| crystal | symmetry | case | theory | remark | mean distance from the doped site to its 8 nearest neighbours [Å] |
|---|---|---|---|---|---|
| orthorhombic calcium zirconate | Pnma | tantalum at the calcium position, 12.5% Ta substitution | HSE06 | doubtful: the result may have an error that comes from the set-up or the analysis | 2.435 |